compound & symmetry & theory & result \\
\hline
TaCu2Li3O6 & #15 & r2SCAN meta-GGA & unit-cell volume 457.0 Å³; number of atoms in the cell 48 \\
CuLiO2 & #156 & PET-OMat-S (machine-learned potential) & cell volume (Z = 1) 38.82 Å³ \\
KHBr2 & #194 & r2SCAN meta-GGA & unit cell volume (Z = 2) 291.1 Å³ \\
Ga4AlYN6 & #8 & DFT (PBE) & unit cell volume (Z = 2) 300.1 Å³ \\
CuInBr4 & C2/m & rev-vdW-DF2 & unit-cell volume (Z = 2) 323.9 Å³ \\
AlGaSe3 & Cc & r2SCAN meta-GGA & unit cell volume (20 atoms) 559.9 Å³ \\
Zr2LaNaO6 & #225 & MACE-MPA-0+D3(BJ) (machine-learned potential) & unit-cell volume 565.6 Å³; number of formula units Z 4 \\
Sn3Se4TeS & #8 & optB88-vdW & unit cell volume (Z = 2) 492.5 Å³ \\
Ca6Sr2Si3Ge & #6 & DFT (PBEsol) & conventional cell volume 338.6 Å³; number of formula units Z 1; volume per atom 28.22 Å³ \\
GaAl4N5 & P21 & r2SCAN+rVV10 & unit cell volume 211.2 Å³; number of atoms in the cell 20 \\
WHfO4 & #2 & PET-OMAD-S (machine-learned potential) & unit cell volume 129.5 Å³; number of formula units Z 2; volume per atom 10.79 Å³ \\
Sn3MoS7Te & #156 & rev-vdW-DF2 & cell volume V 271.7 Å³; number of atoms in the cell 12 \\